Simulation summary

compound & symmetry & theory & film's extinction coefficient k at 248 nm & film's refractive index n at 248 nm \\
\hline
Ti$_{3}$GeN & #63 & r2SCAN, with independent particles & 2.04 & 2.45 \\
Gd2ZrO5 & Cmcm & r2SCAN with the gap of HSE06, with independent particles & 0.00 & 2.17 \\